Calculated properties

Within r²SCAN+rVV10, a film of face-centered cubic Pd(111) on hexagonal CaAgP(10-10) (remark: this method failed a lab check: work of separation) is found to have a separation work of 2.90 J/m².